Simulation summary

orthorhombic BrFPb [Cmcm, no. 63], started as Cmcm by hybrid DFT (HSE06) → calculated energy band gap 3.75 eV
orthorhombic Ge4Hf5 [Pnma, no. 62], at 600 K by DFT (r2SCAN) → 100 × F_cubic/F_harmonic at classical thermal displacements 19, four-phonon scattering as a percentage of all scattering of heat-carrying phonons 6, percentage contribution of tunneling to thermal conductivity 13
hexagonal La6PtSn2 [P-62m, no. 189], (11-20)-oriented surface, outermost layer 2 La, subsurface PtSn2 by DFT (r2SCAN) → vacuum work function 2.78 eV
orthorhombic AgLaSnTe3 [Cmcm, no. 63] by r2SCAN+rVV10 → mean Bader atomic volume of silver 22.4 Å3, mean Bader atomic volume of lanthanum 23.0 Å3, mean Bader atomic volume of tin 26.6 Å3, mean Bader atomic volume of tellurium 38.5 Å3
alpha-quartz SiO2 [P3221], C on Si's site next to Mg on Si's site by PBE0 (remark: C_Si–Mg_Si(+2) can rearrange into a lower defect; the host may rearrange around C_Si–Mg_Si(+2); the host may rearrange around C_Si–Mg_Si(+1); C_Si–Mg_Si can rearrange into a lower defect) → charge-state transition level (2+/1+) referenced to the VBM 0.89 eV
tetragonal InNi2Tb2 [P4/mbm, no. 127] by DFT (r2SCAN) → B_0 88 GPa
tetragonal AlCo2Si [P4/mmm, no. 123] by DFT (r2SCAN) → wavelength of the dip in R(λ) 720 nm, minimum reflectance of the dip 32 %
cubic AgV3 [Pm-3m, no. 221], at 7.5 GPa by PET-MAD-S 1.6 (machine-learned potential) → volume per atom 13.8 Å³ per atom
tetragonal FeLaSn [P4/nmm, no. 129] by DFT (r2SCAN) → B_0 61 GPa
BaGe7N10 [Pc] by r2SCAN shifted to the HSE06 gap → static index of refraction (electronic only) 2.10, electronic dielectric constant 4.39, index of refraction at 589 nm 2.15, optical anisotropy Δn in the long-wavelength limit 0.032, optical anisotropy Δn (589 nm) 0.035, Abbe number 30
tetragonal Ba(OH)Br·2H2O [P4/nmm, no. 129], holes by r2SCAN + spin-orbit coupling → S at carrier concentration 1e+18 cm⁻³ and T = 600 K 795 μV/K, S at carrier concentration 1e+19 cm⁻³ and T = 600 K 596 μV/K, S at carrier concentration 1e+20 cm⁻³ and T = 600 K 399 μV/K, S at carrier concentration 1e+21 cm⁻³ and T = 600 K 210 μV/K
hexagonal PuAl3 [P63/mmc] by DFT (r2SCAN) → ⟨q_Bader⟩(Pu) 0.55 e, ⟨q_Bader⟩(Al) -0.18 e
rhombohedral Br6CdPbTl2 [R3, no. 146] by hybrid DFT (HSE06) → calculated lowest direct bandgap 3.487 eV
tetragonal F5Fr3OV [I4mm, no. 107] by r2SCAN+U → paramagnetic Curie temperature θ_p -0.19 K
triclinic C18H12CuKN2O2 [P-1, no. 2], (011)-oriented surface, outermost layer H (out of COH), subsurface H (out of CH2), C (out of CuC2NH), CH (out of C4H), C (out of CH2), N, 2 H (out of CH2), 3 C (out of C4H), CuCNH (out of CuC2NH), CH (out of CH2), C, 2 C, CO (out of COH) and C2H, from the bulk band edges by r2SCAN+rVV10 → surface ionization potential 3.75 eV
orthorhombic Ge2O5Ra [Cmce, no. 64] by HSE06 with spin-orbit coupling where it matters, at 300 K → conduction-band DOS effective mass from HSE06 0.32 m₀